Calculated properties

Q: What does DD-RSH-CAM with spin-orbit coupling give for the rubidium copper tantalum telluride RbCu2TaTe4 (Ama2)?
A: The calculated band gap is 2.14 eV.